DFT results

HfZrPd2 in Pmmm, No. 47, lattice fixed to that of HfZrAu2
functional: HSE06 hybrid DFT
density of states within about 0.2 eV of the Fermi energy: 0.764 states/eV per atom
avg. Fermi velocity v_F: 5.233 10⁵ m/s

KSmHP3O10 in P-1, No. 2, at T = 600 K
functional: r2SCAN meta-GGA
median heat-carrier MFP: 7.0 nm
median group velocity of heat-carrying phonons: 2.5 km/s
median lifetime of heat-carrying phonons: 2.7 ps

Rb2MgPo2 in Ibam
functional: r²SCAN shifted to the HSE06 gap+SOC
calculated absorption edge offset above E_g: 0.07 eV
direct absorption edge (α = 10 μm⁻¹): 2.98 eV
α_dir(589 nm): 3.6 per μm
maximum theoretical PV efficiency for a 0.5-micrometer-thick absorber (direct absorption only): 26.1 %

LaHfRh2 in Cmcm, No. 63
functional: r2SCAN meta-GGA
plasma energy: 4.03 eV
RMS Fermi velocity: 4.69 ×10⁵ m/s
resistivity–mean free path product (ρλ): 15.1 ×10⁻¹⁶ Ω m²
minimum plasma energy ħω_p: 2.25 eV
maximum Drude plasma frequency: 5.00 eV
ρ_0λ along the best axis: 10.6 ×10⁻¹⁶ Ω m²